Calculated properties

Within r2SCAN+rVV10 with HSE06 band edges, a Ga vacancy defect in gallium aluminum antimonide (Ga2AlSb3) (space group I-4m2, #119) (in the growth limit that most favours this defect) is found to have a defect formation energy with EF halfway between the VBM and CBM of 1.63 eV.

Within r2SCAN+rVV10 with HSE06 band edges, a Cl atom occupying a S lattice site in caesium thiocyanate (space group Pnma, #62) (at the chemical potentials of the host's decomposition phases) is found to have a defect formation energy with EF halfway between the VBM and CBM of 2.10 eV.

A Co atom occupying a Sc lattice site in yttrium scandium nitride (YSc2N3) (space group P-3m1, #164) (in the growth limit that most favours this defect) was studied in r2SCAN with HSE06 band edges, where its defect formation energy with EF halfway between the VBM and CBM equals 2.79 eV.

Interstitial H in 2H-molybdenum(IV) selenide (in the growth limit that most favours this defect) was studied in r2SCAN+rVV10 with HSE06 band edges (remark: The perfect crystal gains by a distortion that a defect or a carrier set off in another calculation, so it is probably unstable at 0 K, and these numbers are for the undistorted form), where its defect formation energy with EF halfway between the VBM and CBM equals 1.69 eV.

A native O interstitial in magnesium zinc oxide (MgZn3O4) (space group Pmn21, #31) (in the growth limit that most favours this defect) was studied in r2SCAN with HSE06 band edges, where its defect formation energy with EF halfway between the VBM and CBM equals 2.83 eV.

Within r2SCAN+rVV10 with HSE06 band edges, a Co atom occupying a Cu lattice site in CuSbS3 (space group R-3, #148) (in the growth limit that most favours this defect) (remark: further charges may be stable) is found to have a defect formation energy with EF halfway between the VBM and CBM of 0.16 eV.

K on Ba's site in Ba2ZrS4 (space group I4/mmm) (in the growth that favours it most) was studied in r2SCAN+rVV10 with HSE06 band edges (remark: The perfect crystal gains by a distortion that a defect or a carrier set off in another calculation, so it is probably unstable at 0 K, and these numbers are for the undistorted form), where its defect formation energy with EF halfway between the VBM and CBM equals 0.63 eV.

A F atom occupying a S lattice site in mercury cadmium sulfide (HgCd2S3) (space group Cmc21, #36) (Wyckoff position 4a at (0, 0.17, 0.62), chemical potentials most favourable to the defect) was studied in r2SCAN+rVV10 with HSE06 band edges, where its defect formation energy with EF halfway between the VBM and CBM equals 0.63 eV.